Calculated properties

With r2SCAN, we obtain for ScMoB2 (Amm2) a modulus of the molybdenum nuclear quadrupole coupling e²Qq/h of 2.99 MHz and a max. NQR freq. (Mo) of 0.896 MHz.

Calculations on CsNaThO3 (P21/m, #11) with r2SCAN yield a modulus of the sodium nuclear quadrupole coupling e²Qq/h of 5.27 MHz, a max. NQR freq. (Na) of 2.78 MHz, a Vzz(Th) of 60.0 ×10²¹ V/m², an asymmetry parameter η of the Th EFG tensor of 0.39, a modulus of the thorium nuclear quadrupole coupling e²Qq/h of 4511 MHz and a max. NQR freq. (Th) of 1316 MHz.

Calculations on Sr2Pd15Bi2 (R-3m, #166) with r2SCAN yield a modulus of the bismuth nuclear quadrupole coupling e²Qq/h of 49.8 MHz and a max. NQR freq. (Bi) of 8.30 MHz.

Calculations on BaZnOTe (P63mc, #186) with r²SCAN+rVV10 yield a modulus of the zinc nuclear quadrupole coupling e²Qq/h of 22.2 MHz, a max. NQR freq. (Zn) of 6.67 MHz, a Vzz(O) of 6.55 ×10²¹ V/m², an asymmetry parameter η of the O EFG tensor of 0.00, a modulus of the oxygen nuclear quadrupole coupling e²Qq/h of 4.06 MHz and a max. NQR freq. (O) of 1.22 MHz.

With r²SCAN+U, we obtain for MgNiFe4O8 (R3m, #160) a modulus of the nickel nuclear quadrupole coupling e²Qq/h of 4.21 MHz and a max. NQR freq. (Ni) of 2.11 MHz.

Calculations on K4Al3Si3O12 (P-43n, #218) with r2SCAN yield a modulus of the aluminum nuclear quadrupole coupling e²Qq/h of 1.11 MHz, a max. NQR freq. (Al) of 0.334 MHz, a Vzz(Si) of 0.22 ×10²¹ V/m², an asymmetry parameter η of the Si EFG tensor of 0.00, a Vzz(O) of 6.59 ×10²¹ V/m² and an asymmetry parameter η of the O EFG tensor of 0.10.

With r2SCAN, we obtain for SrInF5 (C2/c, #15) a modulus of the indium nuclear quadrupole coupling e²Qq/h of 203 MHz and a max. NQR freq. (In) of 32.0 MHz.

Calculations on Ca2Yb(BO3)2 (C2/m, #12) with r2SCAN yield a modulus of the boron nuclear quadrupole coupling e²Qq/h of 2.56 MHz and a max. NQR freq. (B) of 1.29 MHz.

With r2SCAN, we obtain for BaLaAgSi3 (Fmmm, #69) a modulus of the lanthanum nuclear quadrupole coupling e²Qq/h of 7.13 MHz, a max. NQR freq. (La) of 1.53 MHz, a Vzz(Ag) of 16.2 ×10²¹ V/m² and an asymmetry parameter η of the Ag EFG tensor of 0.12.

Calculations on Sr2Pt4Zn3Ga (P-4m2, #115) with r2SCAN yield a modulus of the gallium nuclear quadrupole coupling e²Qq/h of 0.890 MHz and a max. NQR freq. (Ga) of 0.445 MHz.

Calculations on Y3RhPtIn3Ge (P-6, #174) with r2SCAN yield a modulus of the indium nuclear quadrupole coupling e²Qq/h of 225 MHz, a max. NQR freq. (In) of 37.5 MHz, a Vzz(Ge) of -10.6 ×10²¹ V/m², an asymmetry parameter η of the Ge EFG tensor of 0.00, a modulus of the germanium nuclear quadrupole coupling e²Qq/h of 50.1 MHz and a max. NQR freq. (Ge) of 8.34 MHz.

With r2SCAN, we obtain for BaCaCu2P2 (P-3m1, #164) a modulus of the calcium nuclear quadrupole coupling e²Qq/h of 0.449 MHz, a max. NQR freq. (Ca) of 0.096 MHz, a Vzz(Cu) of 11.6 ×10²¹ V/m², an asymmetry parameter η of the Cu EFG tensor of 0.00, a modulus of the copper nuclear quadrupole coupling e²Qq/h of 61.7 MHz and a max. NQR freq. (Cu) of 30.8 MHz.

Calculations on ScZrN2 (R-3m, #166) with r2SCAN yield a modulus of the zirconium nuclear quadrupole coupling e²Qq/h of 2.28 MHz, a max. NQR freq. (Zr) of 0.685 MHz and a Vzz(N) of -0.01 ×10²¹ V/m².

With r2SCAN, we obtain for NbNiPd2 (Pmmn, #59) a modulus of the nickel nuclear quadrupole coupling e²Qq/h of 21.3 MHz, a max. NQR freq. (Ni) of 11.2 MHz, a Vzz(Pd) of -1.89 ×10²¹ V/m², an asymmetry parameter η of the Pd EFG tensor of 0.52, a modulus of the palladium nuclear quadrupole coupling e²Qq/h of 30.2 MHz and a max. NQR freq. (Pd) of 8.63 MHz.

Calculations on sodium electro-sodalite (Na4Al3Si3O12) with r2SCAN yield a modulus of the aluminum nuclear quadrupole coupling e²Qq/h of 1.13 MHz, a max. NQR freq. (Al) of 0.340 MHz, a Vzz(Si) of 0.23 ×10²¹ V/m², an asymmetry parameter η of the Si EFG tensor of 0.00, a Vzz(O) of 5.84 ×10²¹ V/m² and an asymmetry parameter η of the O EFG tensor of 0.28.

Calculations on Rb4GeBr6 (R-3c, #167) with r²SCAN+rVV10 yield a modulus of the bromine nuclear quadrupole coupling e²Qq/h of 106 MHz and a max. NQR freq. (Br) of 53.4 MHz.

With r2SCAN, we obtain for La2Cu2Sn (Cmmm, #65) a modulus of the copper nuclear quadrupole coupling e²Qq/h of 33.8 MHz, a max. NQR freq. (Cu) of 17.5 MHz, a Vzz(Sn) of 13.9 ×10²¹ V/m² and an asymmetry parameter η of the Sn EFG tensor of 0.75.

With r2SCAN, we obtain for RbBeUS4 (P21/m, #11) a modulus of the beryllium nuclear quadrupole coupling e²Qq/h of 0.110 MHz and a max. NQR freq. (Be) of 0.057 MHz.

Calculations on Ga4GeSb2Te (I-42m, #121) with r²SCAN+rVV10 yield a modulus of the germanium nuclear quadrupole coupling e²Qq/h of 5.42 MHz, a max. NQR freq. (Ge) of 0.903 MHz, a Vzz(Sb) of 1.35 ×10²¹ V/m², an asymmetry parameter η of the Sb EFG tensor of 0.00, a modulus of the antimony nuclear quadrupole coupling e²Qq/h of 17.7 MHz and a max. NQR freq. (Sb) of 5.32 MHz.

Calculations on Na2LiGaBr4 (Imma, #74) with r²SCAN+rVV10 yield a modulus of the gallium nuclear quadrupole coupling e²Qq/h of 1.43 MHz and a max. NQR freq. (Ga) of 0.722 MHz.

Calculations on Y3PdPt2InSn2 (Amm2, #38) with r2SCAN yield a modulus of the indium nuclear quadrupole coupling e²Qq/h of 117 MHz, a max. NQR freq. (In) of 19.5 MHz, a Vzz(Sn) of -6.86 ×10²¹ V/m² and an asymmetry parameter η of the Sn EFG tensor of 0.32.

With r2SCAN, we obtain for CaNi3ZnC (P6/mmm) a modulus of the zinc nuclear quadrupole coupling e²Qq/h of 19.8 MHz, a max. NQR freq. (Zn) of 5.95 MHz, a Vzz(C) of 0.51 ×10²¹ V/m² and an asymmetry parameter η of the C EFG tensor of 0.00.

With r2SCAN, we obtain for filled β-manganese Mo3Co2N a modulus of the cobalt nuclear quadrupole coupling e²Qq/h of 4.72 MHz, a max. NQR freq. (Co) of 1.01 MHz, a Vzz(N) of 0.08 ×10²¹ V/m², an asymmetry parameter η of the N EFG tensor of 0.00, a modulus of the nitrogen nuclear quadrupole coupling e²Qq/h of 0.041 MHz and a max. NQR freq. (N) of 0.031 MHz.

Calculations on Li2InVF6 (P1) with r²SCAN+U yield a modulus of the vanadium nuclear quadrupole coupling e²Qq/h of 12.0 MHz and a max. NQR freq. (V) of 2.56 MHz.

Calculations on HfTiAuIn (P4mm) with r2SCAN yield a modulus of the titanium nuclear quadrupole coupling e²Qq/h of 11.4 MHz, a max. NQR freq. (Ti) of 2.44 MHz, a Vzz(In) of -13.8 ×10²¹ V/m², an asymmetry parameter η of the In EFG tensor of 0.00, a modulus of the indium nuclear quadrupole coupling e²Qq/h of 258 MHz and a max. NQR freq. (In) of 43.0 MHz.

With r²SCAN+U+rVV10, we obtain for GdCrCl6 (C2, #5) a modulus of the chromium nuclear quadrupole coupling e²Qq/h of 2.28 MHz and a max. NQR freq. (Cr) of 1.18 MHz.

With r²SCAN+rVV10, we obtain for TlYS2 (R-3m) a modulus of the sulfur nuclear quadrupole coupling e²Qq/h of 1.82 MHz and a max. NQR freq. (S) of 0.908 MHz.

With r²SCAN+U+rVV10, we obtain for Cs2MnAuBr6 (I4/mmm, #139) a modulus of the manganese nuclear quadrupole coupling e²Qq/h of 49.4 MHz and a max. NQR freq. (Mn) of 14.8 MHz.

Calculations on CsKAuH3 (P63/mmc, #194) with r2SCAN yield a modulus of the potassium nuclear quadrupole coupling e²Qq/h of 0.388 MHz, a max. NQR freq. (K) of 0.194 MHz, a Vzz(H) of 0.86 ×10²¹ V/m², an asymmetry parameter η of the H EFG tensor of 0.16, a modulus of the hydrogen nuclear quadrupole coupling e²Qq/h of 0.060 MHz and a max. NQR freq. (H) of 0.047 MHz.

With r²SCAN+U+rVV10, we obtain for Mg4NiO4(OH)2 (P-3m1) a modulus of the hydrogen nuclear quadrupole coupling e²Qq/h of 0.319 MHz and a max. NQR freq. (H) of 0.239 MHz.

Calculations on Rb5SI2Br (Cmcm, #63) with r²SCAN+rVV10 yield a modulus of the iodine nuclear quadrupole coupling e²Qq/h of 49.9 MHz, a max. NQR freq. (I) of 14.2 MHz, a Vzz(Br) of -2.36 ×10²¹ V/m², an asymmetry parameter η of the Br EFG tensor of 0.10, a modulus of the bromine nuclear quadrupole coupling e²Qq/h of 17.6 MHz and a max. NQR freq. (Br) of 8.84 MHz.

With r²SCAN+rVV10, we obtain for BaSrRhIn (R3m) a modulus of the strontium nuclear quadrupole coupling e²Qq/h of 0.954 MHz, a max. NQR freq. (Sr) of 0.159 MHz, a Vzz(Rh) of 5.70 ×10²¹ V/m², an asymmetry parameter η of the Rh EFG tensor of 0.00, a Vzz(In) of 17.9 ×10²¹ V/m² and an asymmetry parameter η of the In EFG tensor of 0.00.